Formula, Space group, System, Functional, Remark, Result
Sc3Pt4In, R-3m, "(10-10) surface, 5.3 Å film", r²SCAN, -, average nearest-neighbour interatomic distance 2.645 angstrom; distance between the top and bottom atomic planes of the slab 3.994 angstrom; minimum distance between any two atoms 2.525 angstrom
TaSi2C3(110) surface, Cmc21, film thickness 14.7 Å, r²SCAN, -, average nearest-neighbour interatomic distance 1.884 angstrom; distance between the top and bottom atomic planes of the slab 13.24 angstrom; minimum distance between any two atoms 1.792 angstrom
BaSr2Ti3O9, P-3m1, "uniaxially strained by +2.4% along [11-20], zero transverse strain", r²SCAN, -, average nearest-neighbour interatomic distance 2.139 angstrom; shortest center-to-vertex distance in the Ba coordination polyhedron 2.806 angstrom; distance from Ba to its farthest first-shell neighbor 2.856 angstrom
MnFe3In4, P4/mmm, -, GGA-PBEsol, doubtful, average nearest-neighbour interatomic distance 2.760 angstrom; a-axis length 2.948 angstrom; c-axis lattice parameter 14.58 angstrom
CoNiAu2Cu2In2, Pmmm, superlattice with a 2 + 2 repeat, r²SCAN, "not the ground state; doubtful: differences from other cells or methods may come from unequal k-meshes, smearings or other settings", average nearest-neighbour interatomic distance 2.712 angstrom; a-axis length 4.086 angstrom; b 4.088 angstrom; c-axis lattice parameter 14.46 angstrom; mean bond length at the Ni site for 14-fold coordination 2.883 angstrom; mean bond length at the Co site for 14-fold coordination 2.919 angstrom
Ti2RuSi2(100) surface, P4/mbm, film thickness 6.1 Å, r²SCAN, -, average nearest-neighbour interatomic distance 2.461 angstrom; distance between the top and bottom atomic planes of the slab 5.069 angstrom; minimum distance between any two atoms 2.355 angstrom
HfTiN, P4/nmm, at the lattice parameters of HfCrN, r²SCAN, -, average nearest-neighbour interatomic distance 2.079 angstrom; mean distance between the Ti site and its first-shell neighbors 2.044 angstrom
AgVF6, C2/m, "uniaxially strained by +2% along [010], zero transverse strain", GGA-PBEsol, -, average nearest-neighbour interatomic distance 1.860 angstrom; shortest center-to-vertex distance in the F coordination polyhedron 1.790 angstrom; distance from F to its farthest first-shell neighbor 1.795 angstrom
Fe3As, Pm-3m, "(111) surface, 4.1 Å film", GGA-PBEsol, -, average nearest-neighbour interatomic distance 2.431 angstrom; distance between the top and bottom atomic planes of the slab 2.416 angstrom; minimum distance between any two atoms 2.389 angstrom
orthorhombic Ta3N5, -, "+6.75% shear, axes [001] and [010]", r²SCAN, -, average nearest-neighbour interatomic distance 1.989 angstrom; shortest center-to-vertex distance in the Ta coordination polyhedron 1.943 angstrom; distance from Ta to its farthest first-shell neighbor 2.306 angstrom
AlIn3P2AsSb, P1, "uniaxially strained by +2% along [010], zero transverse strain", HSE, -, average nearest-neighbour interatomic distance 2.514 angstrom; shortest center-to-vertex distance in the As coordination polyhedron 2.511 angstrom; distance from As to its farthest first-shell neighbor 2.694 angstrom
Ru2NiAl3, P4/mmm, at the lattice parameters of Fe2NiAl3, r²SCAN, -, average nearest-neighbour interatomic distance 2.457 angstrom; average of the 8 shortest interatomic distances from the Ru site 2.483 angstrom
Ag4Ga4Se7Te, P3m1, at the lattice parameters of In4Ga4Se7Te, rev-vdW-DF2, -, average nearest-neighbour interatomic distance 2.543 angstrom; average of the 4 shortest interatomic distances from the Ag site 2.545 angstrom
MgCu2SiSeTe3, Cm, "+2.25% biaxial strain in (001), no Poisson relaxation", HSE, -, average nearest-neighbour interatomic distance 2.502 angstrom; shortest center-to-vertex distance in the Se coordination polyhedron 2.338 angstrom; distance from Se to its farthest first-shell neighbor 2.674 angstrom
MnCr2TeO8(100) surface, Cmmm, film thickness 9.5 Å, r²SCAN, not the ground state, average nearest-neighbour interatomic distance 1.867 angstrom; distance between the top and bottom atomic planes of the slab 8.641 angstrom; minimum distance between any two atoms 1.759 angstrom
Cr6PdPtN2, Fm-3m, +4.5% shear strain between [001] and [110], r²SCAN, -, average nearest-neighbour interatomic distance 2.052 angstrom; shortest center-to-vertex distance in the Pt coordination polyhedron 2.649 angstrom; distance from Pt to its farthest first-shell neighbor 2.735 angstrom